r²SCAN+rVV10 gives orthorhombic La2Te5 (Cmcm) a unit-cell volume (Z = 4) of 901.6 Å³.
DFT (r2SCAN) gives tetragonal Li2SrSiS4 (I-42m) a unit-cell volume (16 atoms) of 327.7 Å³ and a volume per atom of 20.48 Å³.
SG4 predicts that tetragonal CaAu2GaGe (I4mm) has a unit-cell volume of 199.4 Å³ and a number of formula units Z of 2.
hybrid DFT (HSE06) predicts that monoclinic LaY2Lu3O9 (Cm) has a unit-cell volume (30 atoms) of 414.8 Å³.
OFR2 gives tetragonal Cs2TaOI4Br (I4mm) a unit-cell volume of 698.9 Å³ and a number of atoms in the cell of 18.
rev-vdW-DF2 gives Ge2BiSbTe5 (Cm) a unit-cell volume of 595.8 Å³ and a number of atoms in the cell of 18.
DFT (PBEsol) gives orthorhombic BiInSb2Te6 (Imm2) a unit-cell volume of 623.4 Å³, a number of formula units Z of 2 and a volume per atom of 31.17 Å³.
SevenNet-0 (machine-learned potential) gives rhombohedral Sc3IrO (R-3c) a unit-cell volume (hexagonal axes, 30 atoms) of 462.7 Å³.
r²SCAN+SOC predicts that Ag4SrAs2 (R-3m) has a unit-cell volume (hexagonal axes) of 440.5 Å³ and a number of formula units Z of 3.
HISS gives trigonal Ru2Al (P-3m1) (remark: not the ground state) a unit-cell volume of 80.18 Å³ and a number of formula units Z of 2.
GFN1-xTB (tight binding) predicts that trigonal SnW3S3Se5 (P3m1) (remark: doubtful: it relaxed to a cell whose proportions differ from the given one's by over 8%) has a unit-cell volume (Z = 1) of 216.0 Å³.
DFT (PBEsol) gives Pb7S5Se2 (C2/m) a unit-cell volume (Z = 2) of 740.8 Å³.